Calculated properties

| Crystal | Symmetry | Method | Mean interband ε2 from 800 to 2500 nm |
|---|---|---|---|
| iron nickel gallium nitride (Fe2NiGaN) | #123 | r2SCAN | 22 |